r2SCAN+rVV10 run on V2OS3 (space group C2/m) finished: total magnetic moment per atom = 0.33 μB/atom
DFT-r2SCAN run on Nb4AlC2 (space group P63/mmc) finished: total magnetic moment per atom = 0.00 μB/atom
r2SCAN+U run on AlCrAsO6 (space group P-31c) finished: total magnetic moment per atom = 0.22 μB/atom
DFT-r2SCAN run on PbY2HfTa2O12 (space group P2/c) finished: total magnetic moment per atom = 0.00 μB/atom
LDA (VWN) run on ordered Mn2FeAl0.5Ga0.5 (space group Pmmm) finished: total magnetic moment per atom = 1.32 μB/atom
r2SCAN+U run on MnHfSnO6 (space group P42nm) finished: total magnetic moment per atom = 0.00 μB/atom
DFT-r2SCAN run on LuHg2 (space group P6/mmm) finished: total magnetic moment per atom = 0.00 μB/atom
r2SCAN+rVV10 run on Si2TeS3 (space group P2221) finished: total magnetic moment per atom = 0.00 μB/atom
r2SCAN+rVV10 run on KSrRh3PtBi4 (space group P-1) finished: total magnetic moment per atom = 0.00 μB/atom
HISS run on SrCuO6I (space group P312), +1.5% uniaxial deformation along [1-100] finished: total magnetic moment per atom = 0.22 μB/atom
B3LYP run on ZnS (space group R3m) finished: total magnetic moment per atom = 0.00 μB/atom
DFT-HSE06 run on Ni3Au3Ag2 (space group Fmm2) (remark: doubtful: the cell isn't fully relaxed) finished: total magnetic moment per atom = 0.25 μB/atom
r2SCAN+U run on NaLi2CrCl6 (space group C2/c) finished: total magnetic moment per atom = 0.00 μB/atom
DFT-PBEsol run on Hf8VMo (space group P21/m), 2 + 2 superlattice finished: total magnetic moment per atom = 0.15 μB/atom
r2SCAN+U run on Ni2Fe3V(PO4)6 (space group R3) finished: total magnetic moment per atom = 0.03 μB/atom
DFT-r2SCAN run on Cr5B2 (space group C2/c) finished: total magnetic moment per atom = 0.00 μB/atom
r2SCAN+U run on CaV4O8 (space group Cm) finished: total magnetic moment per atom = 0.00 μB/atom
r2SCAN+U run on SrCo2F6 (space group P-31m) finished: total magnetic moment per atom = 0.67 μB/atom
DFT-r2SCAN run on lacunar spinel GeV4S8 finished: total magnetic moment per atom = 0.00 μB/atom
DFT-r2SCAN run on Cr2Cd2C (space group P-3m1) finished: total magnetic moment per atom = 0.00 μB/atom
r2SCAN+D4 run on PaPo2 (space group P-3m1) finished: total magnetic moment per atom = 0.00 μB/atom
r2SCAN+rVV10 run on Na2SrPuSe4 (space group P2/m) finished: total magnetic moment per atom = 0.00 μB/atom
DFT-r2SCAN run on Hf2FeIr (space group P4/mmm) finished: total magnetic moment per atom = 0.29 μB/atom
DFT-r2SCAN run on TiNb2SbTe6 (space group Fmm2) finished: total magnetic moment per atom = 0.00 μB/atom